First-principles data

Within r2SCAN, PtRhScCd (F-43m) is found to have a unit-cell volume (Z = 4) of 267.0 Å³.
Sn<sub>3</sub>SiGe (R3m) was studied in r2SCAN, where its conventional cell volume (hexagonal axes) equals 881.6 Å³, its number of formula units Z equals 6 and its volume per atom equals 29.39 Å³.
AgZnAlTe3 (P1) was studied in PBEsol, where its unit cell volume equals 175.6 Å³, its number of atoms in the cell equals 6 and its volume per atom equals 29.26 Å³.
SnSi<sub>7</sub>C<sub>8</sub> (Pm) was studied in r2SCAN, where its cell volume equals 175.7 Å³ and its number of formula units Z equals 1.
Within PBEsol, Li2PbSi (P63/mmc) is found to have a unit cell volume of 173.8 Å³ and a number of atoms in the cell of 8.
AcLa<sub>3</sub>O<sub>4</sub>Cl<sub>4</sub> (Pmm2) was studied in r2SCAN+rVV10, where its cell volume V equals 237.8 Å³ and its number of formula units Z equals 1.
Sr2Ag2SeTeF2 (P4mm) was studied in PBEsol, where its conventional cell volume (Z = 1) equals 164.8 Å³.
NbZr3N4 (P-6m2) was studied in PBEsol, where its cell volume (Z = 1) equals 91.29 Å³ and its volume per atom equals 11.41 Å³.
Within r2SCAN, TaCrN<sub>2</sub> (P6<sub>3</sub>/mmc) is found to have a volume of the conventional unit cell of 79.12 Å³ and a number of formula units Z of 2.
barium chromate (I4<sub>1</sub>/a) was studied in r2SCAN, where its cell volume equals 375.6 Å³ and its number of formula units Z equals 4.
Tl<sub>3</sub>Na<sub>2</sub>Br<sub>5</sub> (C2/m) was studied in r2SCAN, where its volume of the unit cell equals 653.2 Å³ and its number of formula units Z equals 2.
Within HSEsol+SOC, In4N3Sb (P3m1) is found to have a unit cell volume (Z = 1) of 153.0 Å³.